Computed values

Formula; Space group; Method; Interband ε2 (3 eV); Interband ε2 (5 eV)
tetragonal Zn5ZrSc2; I4/mmm, tetragonal; r2SCAN; 16; 9.0